Calculated properties

* MoPd4 [I4/m]: r²SCAN states at the Fermi level per eV per atom of its element (Mo 4d) 1.74, states at the Fermi level per eV per atom of its element (Pd 4d) 0.48
* glassy Ga$_{0.4}$O$_{0.6}$, Ag interstitial, arithmetic mean over sites: HSE (remark: this method failed its lab check; a learned potential made the glass) transition level above valence band (+2/+1) 0.83 eV, transition level below conduction band (+2/+1) 2.92 eV